Computed values

| Compound | Space group | Functional | Theoretical Kane parameter E_p for the transition across the lowest direct bandgap [eV] |
|---|---|---|---|
| ordered In0.25Ga0.75N | Cm | r²SCAN | 2.71 |